When tetragonal WPd3 (I4/mmm) (-1% axial strain in the [110] direction) is calculated with PET-OMAD-S (machine-learned potential) (remark: without LO-TO splitting), the highest phonon wavenumber at q = 0 (without LO–TO splitting) is 227 cm⁻¹.

When trigonal YPd2AgGa2 (P-3m1) is calculated with DFT-PBEsol (remark: without LO-TO splitting), the highest phonon wavenumber at q = 0 (without LO–TO splitting) is 210 cm⁻¹.